First-principles data

Formula, Symmetry, Theory, Result
Zr2MnRh, Cmmm, MACE-MPA-0 (machine-learned potential), unit cell volume (Z = 4) 273.5 Å³
Sc2ZrAlC, P4/mmm, GAM, unit cell volume 89.72 Å³; number of atoms in the cell 5
BaZrV2O8, C2/m, r2SCAN, unit cell volume (Z = 2) 395.0 Å³
SrCa2Te3, Immm, r2SCAN, unit cell volume (12 atoms) 410.7 Å³
1T-platinum disulfide, -, r2SCAN+D3(BJ), unit cell volume (Z = 1) 55.49 Å³; volume per atom 18.50 Å³
TeAsCl, Cmc21, PET-MAD-S 1.6+D3(BJ) (machine-learned potential), unit cell volume 321.0 Å³; number of atoms in the cell 12
calomel (mercurous chloride), -, r2SCAN, unit cell volume 225.9 Å³; number of atoms in the cell 8
SnSrZr2O6, Cmmm, WC, unit cell volume 275.0 Å³; number of atoms in the cell 20
GaAl2P3, P3m1, r2SCAN, unit cell volume 122.5 Å³; number of formula units Z 1
SnTe5, Cmcm, rev-vdW-DF2, unit cell volume 812.7 Å³; number of formula units Z 4
Cd3ZnTe4, P-43m, vdW-DF2, unit cell volume 300.7 Å³; number of formula units Z 1
In2O3, C2/m, PBEsol, unit cell volume 264.6 Å³; number of formula units Z 4